DFT results

With G0W0 with spin-orbit coupling, we obtain for B1 Ba3 O3 P1 (No. 194) a computed bandgap of 2.9 eV.